Computed values

We ran GGA-PBEsol on Al2Cu3Ru (Cmmm, orthorhombic) and found that its volume of the unit cell (12 atoms) is 151.9 Å³.
When SnBa4GeSeS7 (P1, triclinic) is calculated with optB88-vdW, the conventional cell volume (14 atoms) is 418.6 Å³.
We ran PET-MAD-S 1.6+D3(BJ) (machine-learned potential) on BiAlSr2O6 (Fm-3m, cubic) and found that its cell volume V (40 atoms) is 497.6 Å³.
We ran r2SCAN+rVV10 on KTlSe (P21/m) and found that its unit cell volume is 201.7 Å³, its number of atoms in the cell is 6 and its volume per atom is 33.61 Å³.
We ran r2SCAN+rVV10 on Bi2Cu4O (Cmcm, orthorhombic) and found that its unit-cell volume (28 atoms) is 456.4 Å³.
When LuTeH (P-6m2, hexagonal) is calculated with GGA-PBEsol, the volume of the unit cell (3 atoms) is 52.64 Å³ and the volume per atom is 17.55 Å³.
We ran r2SCAN+D3(BJ) on Zn2Pd3Nb (P4/mmm, tetragonal) and found that its volume of the conventional unit cell is 86.19 Å³ and its number of formula units Z is 1.
We ran r²SCAN on B20 AlPt (P2_13, cubic) and found that its unit cell volume (8 atoms) is 116.5 Å³ and its volume per atom is 14.56 Å³.
When Li4Ni3CoO8 (C2/m) is calculated with r²SCAN, the cell volume V (Z = 2) is 263.0 Å³.
When ScAu3 (P63/mmc) is calculated with GGA-PBE, the volume of the unit cell (Z = 2) is 148.0 Å³.
We ran PET-OMat-S (machine-learned potential) on Ga2NiRhLa (I-4m2, tetragonal) and found that its cell volume V (10 atoms) is 185.2 Å³.
We ran HSE on MgK2H4 (I4/mmm, tetragonal) and found that its cell volume V (Z = 2) is 219.4 Å³.